ScPt3B (P4/nmm, No. 129)
functional: r²SCAN
mass per unit volume: 14.19 g/cm³
E_coh per atom: 6.30 eV atom⁻¹
DOS at the Fermi level: 0.244 per eV per atom

NiRh2F11 (Iba2)
functional: r2SCAN+U+rVV10
average QTAIM atomic volume of Ni: 9.5 Å^3
average QTAIM atomic volume of Rh: 10.2 Å^3
average QTAIM atomic volume of F: 14.1 Å^3

LiMn(CO3)2 (P-1)
functional: r2SCAN+U
cell volume per atom: 9.3 Å^3/atom

Na2ZnB6O11 (C2/c, No. 15)
functional: r²SCAN
formation energy per atom: -2.47 eV atom⁻¹

Ba2AlSnS5 (Cmc2_1, No. 36)
functional: r2SCAN+rVV10
average partial charge on barium by Bader partitioning: 1.48 e
average partial charge on aluminum by Bader partitioning: 2.32 e
average partial charge on tin by Bader partitioning: 1.32 e
average partial charge on sulfur by Bader partitioning: -1.32 e

BaB2C2 (P4/mbm, No. 127)
functional: r²SCAN
average QTAIM atomic volume of Ba: 24.4 Å^3
average QTAIM atomic volume of B: 3.7 Å^3
average QTAIM atomic volume of C: 17.4 Å^3

AuIrTe4 (P2/m, No. 10)
functional: r2SCAN+rVV10
plasma frequency: 1.38 eV
vF,rms: 3.63 ×10⁵ m/s
ρ0λ product: 102 ×10⁻¹⁶ Ω m²
minimum unscreened plasma frequency: 0.86 eV
maximum plasma frequency: 1.63 eV
figure of merit ρλ along the optimal transport axis: 76.5 ×10⁻¹⁶ Ω m²

Ni2MoO5 (P-1, No. 2)
functional: r2SCAN+U
maximum local moment m_max: 1.69 μB
Js: 0.26 T
energy gain of the FM state over the most stable alternative spin configuration: -29 meV per magnetic atom

FeCo7 (Immm, No. 71)
functional: r²SCAN
partial DOS of Fe 3d states at EF per eV and Fe atom: 0.38
partial DOS of Co 3d states at EF per eV and Co atom: 0.77

double perovskite Sr2NdTaO6, at a temperature of 300 K
functional: r²SCAN
frequency at which the normalised accumulated lattice thermal conductivity reaches 50%: 59 cm-1
frequency at which the normalised accumulated lattice thermal conductivity reaches 90%: 209 cm-1

AgCu2MgO2(SeO4)2 (P1, No. 1)
functional: r²SCAN
elastic stiffness constant C24: -22.3 GPa
elastic stiffness constant C25: 7.0 GPa
elastic stiffness constant C26: 2.6 GPa
elastic stiffness constant C34: -15.9 GPa
elastic stiffness constant C35: 19.3 GPa
elastic stiffness constant C36: -11.2 GPa

NaLa2OsO6 (P2_1/c, No. 14), (11-3) face, O-terminated, with 2 O beneath, from the bulk band edges
functional: HSE
surface electron affinity (EA): 2.96 eV